Calculated properties

Formula, Symmetry, System, Theory, Result, experiment
Ba2PdAl, #160, -, r2SCAN+rVV10, optical absorption per unit volume of a small spherical particle in water between 400 and 700 nm 45 μm²/μm³; optical absorption per unit volume of a small spherical particle in water between 700 and 1350 nm 6.7 μm²/μm³, -
MgZn4O5, #71, -, PBEsol, Debye temperature (elastic) 548.1 K, -
wolframite-type MnMoO4, P2/c, "(001) surface, ending in O over O", r2SCAN+U, specific surface energy 0.85 J m-2, -
Fe4PtPd2Ni3, #99, -, PBEsol, second-order elastic constant C13 168.6 GPa; second-order elastic constant C33 294.7 GPa; second-order elastic constant C44 116.9 GPa; maximum spin magnetic moment on a single atom 2.817 μ_B; Poisson's ratio (Voigt–Reuss–Hill average) 0.312; longitudinal wave velocity of the polycrystalline aggregate 5.540 km s⁻¹, -
Ta4Nb4Ru, #139, -, r²SCAN, imaginary part of the interband dielectric function at 3 eV 18; imaginary part of the interband dielectric function at 5 eV 17, -
CaAu4Zn2Al, #166, -, r²SCAN, mean Ca Bader volume 13.7 Å3; mean Au Bader volume 24.9 Å3; mean Zn Bader volume 14.1 Å3; mean Al Bader volume 6.2 Å3, -
Ba2AgAu, #26, -, r²SCAN, ΔHf -0.53 eV/atom, -
TbTi2Ga4(101) surface, #139, 4.2 Å film, HSE06, average DOS within approximately ±0.2 eV of the Fermi level 0.442 states/eV per atom; spin polarisation of the electronic states near the Fermi level -4.15 %; maximum spin magnetic moment on a single atom 6.028 μ_B, -
CaZn2, #194, "neutral zinc vacancy (12-fold site), 36-atom cell", vdW-DF2, average DOS within approximately ±0.4 eV of the Fermi level 0.500 states/eV per atom, -
MgLi2SiSe4, #121, -, r2SCAN-L, ΔHf -1.06 eV/atom, -
Fe2PtPd, #123, -, HSE06, theoretical E_gap 0.00 eV, -
Bi3SbO2S4, #8, at 6 GPa, r²SCAN, atomic volume 20.2 Å^3/atom, -
Hf3ZrAu2, #99, -, r²SCAN, free-carrier plasma energy without interband screening 3.63 eV; lowest principal unscreened plasma frequency 3.03 eV; lowest-energy plasmon 13.53 eV; solar absorptance of an opaque sample 44 %; luminous transmittance of a 10 nm thick film 22 %; width of the energy range where the principal components of Re ε differ in sign 0.00 eV, -
Cs3Ca2InCl9, #164, -, r2SCAN+rVV10 shifted to the HSE06 gap, "theoretical absorption threshold measured from the band-gap energy 0.15 eV; direct absorption onset at α = 10 μm⁻¹ 4.30 eV; direct-transition absorption coefficient α(589 nm) 0.00 per μm; ideal solar cell efficiency η (thickness L = 0.5 μm, direct absorption) 2.0 %", -
Ba2AgCu, #2, "neutral silver vacancy, 32-atom cell", WC, average DOS within approximately ±0.4 eV of the Fermi level 0.688 states/eV per atom, -
NaLi3Hg2O4, #6, -, HSE06, theoretical direct gap Eg^dir 3.50 eV, -
Nb5S4, #87, -, r²SCAN, Nb 4d partial density of states at the Fermi level per eV per Nb atom 0.81; S 3p partial density of states at the Fermi level per eV per S atom 0.11, -
Sr2IrPt3Si4, #115, -, r²SCAN, (ρλ)_max (worst transport axis) 152 ×10⁻¹⁶ Ω m², -
ZnSnSb2 (110)/ZnTe (110) interface, -, -, r2SCAN+rVV10, ideal work of adhesion 1.01 J m-2; minimum distance across the interface 2.57 Å; interface dipole potential step -0.01 eV, -
L12 Ni3Ge, Pm-3m, "(311) surface, 6.4 Å film", PET-OMat-S (machine-learned potential), specific surface energy 1.99 J m-2, -
CuGePSe, #29, -, r²SCAN, shear modulus μ 41 GPa; elastic modulus 105 GPa, -
Au6SiBi2, #225, -, r²SCAN, Au 5d partial density of states at the Fermi level per eV per Au atom 0.10; Si 3p partial density of states at the Fermi level per eV per Si atom 0.38; Bi 6s partial density of states at the Fermi level per eV per Bi atom 0.007; Bi 6p partial density of states at the Fermi level per eV per Bi atom 0.71, -
C13H10N4S5, #5, -, r2SCAN+D3(BJ)-ATM, theoretical lowest direct bandgap 0.805 eV, -
FeIr2, #12, -, r2SCAN+SOC, anisotropy constant K 4.75 MJ/m³; E_MCA 1.2 meV per magnetic atom, -
Li2HgSiO4, #121, -, DD-RSH-CAM with spin-orbit coupling, theoretical E_gap 4.19 eV, -
BaNiIn, #12, -, r²SCAN, optical absorption per unit volume of a small spherical particle in water between 400 and 700 nm 25 μm²/μm³; optical absorption per unit volume of a small spherical particle in water between 700 and 1350 nm 6.6 μm²/μm³, -
Ag2S, #18, -, r2SCAN+rVV10, phonon free energy Fph(50 K) 23 meV atom⁻¹; phonon free energy Fph(100 K) 16 meV atom⁻¹; phonon free energy Fph(200 K) -12 meV atom⁻¹; phonon free energy Fph(298 K) -51 meV atom⁻¹; phonon free energy Fph(600 K) -214 meV atom⁻¹; phonon free energy Fph(1000 K) -489 meV atom⁻¹, -
In2Ge2O7, Fd-3m, interstitial H, DD-RSH-CAM, ε(0/+) − Ev 4.15 eV; Ec − ε(0/+) 0.00 eV, -
Zr2Ge, I4/mcm, -, rev-vdW-DF2, average DOS within approximately ±0.2 eV of the Fermi level 0.514 states/eV per atom, -
SnS2, R-3m, +0.5% biaxial strain in the (10-10) plane, r2SCAN+D3(BJ), lattice parameter a 3.659 Å; c lattice constant 53.77 Å; crystallographic density Dx 4.369 g cm⁻³; average distance from each atom to its closest neighbor 2.566 Å; shortest Sn–neighbor distance in the first coordination shell 2.565 Å; distance from tin to the furthest atom in its first coordination sphere 2.574 Å, "unstrained SnS2 (P-3m1): density 4.49 g/cm³; unstrained SnS2 (rhombohedral R-3m): a = 3.64, c = 53 Å"
Y6Pd13Ga4, Im-3m, -, r²SCAN, yttrium 4d occupation number per atom 1.9; mean energy of the filled yttrium 4d states measured from the Fermi level -2.75 eV; palladium 4d occupation number per atom 9.3; mean energy of the filled palladium 4d states measured from the Fermi level -3.50 eV; gallium 4s occupation number per atom 1.2; mean energy of the filled gallium 4s states measured from the Fermi level -7.11 eV, -
HfV2O6, #12, -, r2SCAN+U and HSE06, total (electronic + ionic) dielectric constant 15.4, -